DFT results

K2NaInI6 in R3 was studied in r2SCAN+rVV10, where its formation energy relative to the convex hull equals 49 meV/atom, its energy of cohesion equals 2.62 eV atom⁻¹, its mass per unit volume equals 4.02 g/cm^3 and its formation energy with SOC equals -1.173 eV atom⁻¹.

Ba3In2P4 in Pnnm was studied in r2SCAN+rVV10, where its formation energy relative to the convex hull equals 11 meV/atom, its energy of cohesion equals 3.92 eV atom⁻¹ and its mass per unit volume equals 4.68 g/cm^3.

Rb2CaPbCl6 in P21/c was studied in r2SCAN+rVV10, where its formation energy relative to the convex hull equals 18 meV/atom, its energy of cohesion equals 3.70 eV atom⁻¹, its mass per unit volume equals 3.39 g/cm^3 and its formation energy with SOC equals -2.182 eV atom⁻¹.

Rb4U3SnO12 in Im-3m was studied in r2SCAN, where its formation energy relative to the convex hull equals 79 meV/atom, its energy of cohesion equals 5.62 eV atom⁻¹, its mass per unit volume equals 6.81 g/cm^3 and its formation energy with SOC equals -2.817 eV atom⁻¹.

Within r2SCAN+rVV10, Cd4Te2SeS in I-42m is found to have a formation energy relative to the convex hull of 26 meV/atom, an energy of cohesion of 2.62 eV atom⁻¹, a mass per unit volume of 5.56 g/cm^3 and a formation energy with SOC of -0.605 eV atom⁻¹.

Within r2SCAN, LiAg4F5 in I4 is found to have a formation energy relative to the convex hull of 20 meV/atom, an energy of cohesion of 3.29 eV atom⁻¹ and a mass per unit volume of 6.94 g/cm^3.

SrMnSbF in P4/nmm was studied in r2SCAN, where its formation energy relative to the convex hull equals 0.0 meV/atom, its energy of cohesion equals 4.17 eV atom⁻¹, its mass per unit volume equals 5.32 g/cm^3 and its formation energy with SOC equals -2.059 eV atom⁻¹.

Tl2PuO4 in C2/m was studied in r2SCAN+U, where its formation energy relative to the convex hull equals 141 meV/atom and its mass per unit volume equals 8.99 g/cm^3.

NASICON-type NaSn2(PO4)3 in R-3c was studied in r2SCAN, where its formation energy relative to the convex hull equals 0.0 meV/atom, its energy of cohesion equals 5.15 eV atom⁻¹, its mass per unit volume equals 3.75 g/cm^3 and its formation energy with SOC equals -2.265 eV atom⁻¹.

Within r2SCAN, monazite-type SrCrO4 is found to have a formation energy relative to the convex hull of 0.0 meV/atom, an energy of cohesion of 5.33 eV atom⁻¹ and a mass per unit volume of 3.94 g/cm^3. Experimentally, SrCrO4 (P21/c) has a density of 3.895 g/cm³ (monoclinic, 288 K).

Within r2SCAN+U, TlMgUBr6 in P-31c is found to have a formation energy relative to the convex hull of 43 meV/atom and a mass per unit volume of 4.79 g/cm^3.

Within r2SCAN, Na3LiAg4Cl8 in R-3m is found to have a formation energy relative to the convex hull of 18 meV/atom, an energy of cohesion of 3.02 eV atom⁻¹ and a mass per unit volume of 3.88 g/cm^3.